Computed values

HgZnSeS [Cc] | DFT (PBEsol) | transverse speed of sound in a polycrystal 1.833 km/s | elastic Debye temperature 213.7 K
BaPaPO$_{2}$ [P4mm] | r2SCAN shifted to the HSE06 gap | refractive index at 589 nm (across c) 2.65 | refractive index at 589 nm (along c) 3.43
ScPt2Zn2Ga2 [R-3m], neutral Ga-on-Pt antisite, 28-atom cell, from the pure elements | r2SCAN+D3(BJ)-ATM+SOC (remark: doubtful: it includes the strain energy of another functional's geometry) | formation energy 1.30 eV
Pt$_{2}$AuAl [P4/mmm] | optB88-vdW | calculated band gap 0.00 eV
P4/nmm InBi(102) on C2/c Nb2O5(100) | r2SCAN+rVV10 | shortest distance across 2.20 Å | interface dipole -0.63 eV
RbZnSnCl$_{5}$ [C2/c] | r2SCAN+rVV10 | energy above hull 50 meV/atom | cohesive energy 3.12 eV/atom | density 3.06 g/cm³ | formation energy with spin-orbit coupling -1.547 eV/atom
La$_{2}$VPt$_{3}$Si$_{4}$ [P$\bar{4}$m2] | PBEsol+DMFT | largest lasting moment of a d shell in the paramagnet 1.542 μB | largest instantaneous moment of a d shell 2.406 μB
Sc$_{8}$MnRh$_{7}$ [Pm$\bar{3}$m], double counting: fixed, bands: r2scan, kelvin: 600 | r2SCAN+DMFT at 600 K with a fixed double counting, paramagnetic | paramagnet's gap by DMFT 0.0 eV | paramagnet's largest lasting local moment along one axis by DMFT 2.24 μB | largest instantaneous local moment along one axis by DMFT 2.70 μB
Rh$_{3}$Al$_{4}$ [C2/m] | DFT (r2SCAN) | volume 14.6 Å³/atom
Sc6NbTe2 [P-62m] | DFT (r2SCAN) | absorption of a small sphere in water (400 to 700 nm) 18 μm²/μm³ | absorption of a small sphere in water (700 to 1350 nm) 4.5 μm²/μm³
PuMnGe [P6$_{3}$/mmc] | DFT (r2SCAN) | field gradient Vzz (Mn) 6.35 ×10²¹ V/m² | field gradient's asymmetry (Mn) 0.00 | quadrupole coupling size (Mn) 50.7 MHz | highest NQR line (Mn) 15.2 MHz | field gradient Vzz (Ge) 5.88 ×10²¹ V/m² | field gradient's asymmetry (Ge) 0.00
TiBi$_{2}$(001) surface [Fddd], half a layer of Bi termination above Bi | DFT (r2SCAN) | outer atoms move out from slab middle (Bi) -0.06 Å
Ca$_{2}$Y$_{3}$S$_{6}$ [C2/m] | DFT (r2SCAN) | bulk modulus 61 GPa
PdSnF$_{6}$ [R$\bar{3}$] | DFT (r2SCAN) | formation energy -2.23 eV/atom
MoNi4 [I4/m] | DFT (r2SCAN) | highest phonon frequency 284 cm-1 | mean phonon frequency 201 cm-1 | Debye temperature of the mean phonon frequency 386 K | widest phonon gap 0 cm-1 | zero point energy 37.4 meV/atom | isochoric specific heat at 298 K 0.347 J/(g K)
BeGeSb$_{2}$ [I$\bar{4}$2d] | r2SCAN+rVV10 shifted to the HSE06 gap | calculated onset above band gap 1.19 eV | onset of direct absorption at 10 per μm 1.90 eV | direct absorption at 589 nm 27 per μm | efficiency of an ideal solar cell 0.5 μm thick by direct absorption 4.8 %
Tl2HgAuCl6 [C2/m] | r2SCAN+rVV10 shifted to the HSE06 gap | refractive index at long wavelengths 2.19 | electronic permittivity 4.81 | refractive index at 589 nm 1.96 | birefringence at long wavelengths 0.341 | birefringence at 589 nm 0.644 | onset of direct absorption at 1 per μm 1.55 eV
Ni$_{5}$Pd(151) surface [Cmmm] | DFT (r2SCAN) | surface energy 2.10 J/m2
MgSbO2F [P21/m] | r2SCANh | calculated smallest direct gap 4.891 eV
Hf3TeSeS4, atomically thin sheet | DFT (PBEsol) | ionization potential 5.67 eV
C$_{12}$H$_{14}$Cl$_{2}$N$_{4}$Pd$_{2}$ [P2$_{1}$/c] | r2SCAN+rVV10 | distance to the next valence band 0.00 eV
NaLu(CO$_{3}$)$_{2}$ [C2/c] | DFT (r2SCAN) | quadrupole coupling size (Lu) 738 MHz | highest NQR line (Lu) 153 MHz | field gradient Vzz (C) 3.04 ×10²¹ V/m² | field gradient's asymmetry (C) 0.05
RbLaSe$_{2}$ (10$\bar{1}$4) grown on RbNdSe$_{2}$ (10$\bar{1}$4) | r2SCAN+rVV10 with HSE06 band edges (remark: 4f levels left out) | valence offset (film less substrate) -0.193 eV | conduction offset (film less substrate) 0.169 eV
Ba$_{3}$Bi$_{2}$Te$_{2}$S$_{4}$ [R$\bar{3}$m] | r2SCAN+rVV10 | vibrational free energy (50 K) 20 meV/atom | vibrational free energy (100 K) 14 meV/atom | vibrational free energy (200 K) -14 meV/atom | vibrational free energy (298 K) -53 meV/atom | vibrational free energy (600 K) -218 meV/atom | vibrational free energy (1000 K) -496 meV/atom